Calculations on a lanthanum-on-calcium antisite defect in Ca2LaNbO6 (Pc, no. 7) (2a position (0, 0.19, 0), optimal growth conditions for forming this defect) with r2SCAN with HSE06 band edges (remark: further charges may be stable) yield a formation energy with Fermi level at valence band top (charge +1) of -4.02 eV and a formation energy with Fermi level at valence band top (charge 0) of 0.20 eV.